Formula & Space group & Method & Unit cell volume (9 atoms) [Å³] \\
\hline
CuZrIO$_6$ & P312 & HSE06+D3 & 119.6 \\